Computed values

crystal & symmetry & system & functional & remark & result \\
\hline
Ca8Mg2Al & Imm2 & - & r2SCAN meta-GGA & - & EFG tensor eigenvalue V_zz for Mg -0.66 ×10²¹ V/m²; (V_xx − V_yy)/V_zz at the Mg site 0.28; Mg NQCC (absolute value) 3.17 MHz; highest Mg NQR frequency 0.937 MHz; EFG tensor eigenvalue V_zz for Al -1.35 ×10²¹ V/m²; (V_xx − V_yy)/V_zz at the Al site 0.07 \\
TiAl3-type Pt3V & - & (101) surface, outermost layer a half layer of V, subsurface Pt & r2SCAN meta-GGA & - & direction-averaged surface stress (tensile positive) 0.8 N/m \\
Fe4Pt3Mn & Pmmm & - & MACE-MPA-0 (machine-learned potential) & - & formation energy per atom -0.16 eV atom⁻¹ \\
SrPd3AgAu & P-6m2 & - & r2SCAN meta-GGA & - & free-carrier plasma frequency 3.95 eV; √⟨v_F²⟩ 5.78 ×10⁵ m/s; product of resistivity and mean free path 19.6 ×10⁻¹⁶ Ω m²; minimum plasma frequency 3.54 eV; ω_p,max 4.67 eV; resistivity × MFP along the best axis 17.4 ×10⁻¹⁶ Ω m² \\
orthorhombic AgLaSSrTe2 & Cmcm, orthorhombic & electrons & HSE06 with spin–orbit coupling & - & thermoelectric power at 900 K and a carrier density of 1e+18 cm⁻³ -577 μV/K; thermoelectric power at 900 K and a carrier density of 1e+19 cm⁻³ -380 μV/K; thermoelectric power at 900 K and a carrier density of 1e+20 cm⁻³ -196 μV/K; thermoelectric power at 900 K and a carrier density of 1e+21 cm⁻³ -67 μV/K \\
InAlN2 & P3m1 & - & PET-MAD-S 1.6 (machine-learned potential) & - & V/N 12.9 Å^3/atom \\
Mg2RuGa & P63/mmc & Ag substituting for Ru, 1 in 8 & DFT (PBEsol) & - & DOS within ~0.4 eV of E_F 0.544 states/eV per atom \\
Fm-3m Au(100) on I4/m Nb4N5(100) & - & - & r2SCAN+rVV10 & - & ideal work of separation 1.95 J/m²; shortest interatomic distance across the interface 2.32 angstrom; ΔΦ (Au relative to Nb4N5) 2.01 eV \\
tetragonal Fr4O5Rh & I4, tetragonal & - & r2SCAN meta-GGA & - & effective mass of electrons 16.00 m0 \\
tetragonal Au2Mg3Pt & P4/mmm, tetragonal & (101) surface, 9.1 Å film & DFT-LDA & doubtful: it includes the strain energy of another functional's geometry & specific surface energy 1.45 J/m² \\
monoclinic AsN3O2Si4 & Cc, monoclinic & P1 order with 31% unlike pairs & MACE-MPA-0 (machine-learned potential) & - & bulk modulus 102 GPa \\
rhombohedral Fe17N3Nd2 & R-3m, rhombohedral & - & r2SCAN meta-GGA & - & DOS at E_F 0.36 per eV per atom \\
eta-N3Ta2 & - & - & r2SCAN with spin–orbit coupling & The undoped crystal's own electrons and holes change the coefficient by 10 μV/K or more up to 10²¹ per cm³ at 300 K, up to 10²¹ at 600 K and up to 10²¹ at 900 K, and the second set's often at heavier doping and lower temperature too. Those values hang on the overlap, and on giving electrons and holes the same relaxation time. r2SCAN can close a real gap. HSE06 gives these bands no gap & intrinsic electrical conductivity in the c direction divided by the relaxation time at 300 K 57 ×10¹⁸ per Ω m s; intrinsic electrical conductivity in the c direction divided by the relaxation time at 600 K 60 ×10¹⁸ per Ω m s; intrinsic electrical conductivity in the c direction divided by the relaxation time at 900 K 64 ×10¹⁸ per Ω m s \\
ZnPd2Ag & Fm-3m & - & DFT (PBEsol) & - & DOS within ~0.2 eV of E_F 0.190 states/eV per atom; ⟨v_F⟩ 9.408 10⁵ m/s \\
tetragonal Tb5Tl3 & I4/mcm, tetragonal & - & r2SCAN meta-GGA & - & worst-axis ρ_0λ 64.4 ×10⁻¹⁶ Ω m² \\
Fe2NiPdN & P4/mmm & - & r2SCAN meta-GGA & - & minimum Ni–N interatomic distance 1.88 angstrom; minimum Fe–N interatomic distance 1.93 angstrom; minimum Fe–Pd interatomic distance 2.70 angstrom \\